First-principles data

| formula | symmetry | method | remark | result |
|---|---|---|---|---|
| S | Pm-3m, #221 | HSE06 | - | conventional cell volume 16.46 Å³; number of atoms in the cell 1 |
| MgLa2Y | C2/m, #12 | PBEsol | doubtful: it relaxed to a cell whose proportions differ from the given one's by over 8% | unit-cell volume (Z = 4) 492.9 Å³ |
| orthorhombic HoFeO3 | - | r2SCAN+U | - | volume of the conventional unit cell (20 atoms) 222.8 Å³ |
| Cu2NI | I-4m2, #119 | LDA | - | unit cell volume (Z = 2) 150.2 Å³; volume per atom 18.77 Å³ |
| AgAuSn8 | C222, #21 | LDA | - | unit cell volume (20 atoms) 491.9 Å³ |
| Na3MnO4F2 | C2 | r2SCAN+rVV10 | - | unit-cell volume (20 atoms) 278.8 Å³ |
| K3SmAs2S8 | C2/c | vdW-DF3-opt2 | - | volume of the unit cell 1498 Å³; number of formula units Z 4 |
| AgC2Sb | P-1, #2 | r2SCAN+rVV10 | - | volume of the conventional unit cell (Z = 18) 1221 Å³ |
| Ir4BeAl3 | Im-3m | PBEsol | - | cell volume V (16 atoms) 204.0 Å³ |
| Al3PSb2 | I-4m2, #119 | r2SCAN | - | unit cell volume (Z = 2) 314.7 Å³; volume per atom 26.22 Å³ |
| InAlP2 | Cm | GFN1-xTB (tight binding) | - | cell volume (16 atoms) 379.4 Å³; volume per atom 23.71 Å³ |
| Ge6SSe2Te3 | C2/m, #12 | LDA | - | unit cell volume (Z = 2) 545.3 Å³ |